Computed values

Crystal; Space group; Method; Result
KLiPt3Ga4; P4/mmm; DFT (PBE); "unit cell volume 164.3 Å³; number of atoms in the cell 9"
ordered MgSiP0.5SbAs0.5; C2; r²SCAN+rVV10; "unit cell volume 409.4 Å³; number of atoms in the cell 16"
YMn2Zn; R3m; PET-OMat-S (machine-learned potential); unit cell volume (hexagonal axes, 12 atoms) 222.9 Å³
kamiokite (Fe2Mo3O8); -; BEEF-vdW; unit cell volume (26 atoms) 295.9 Å³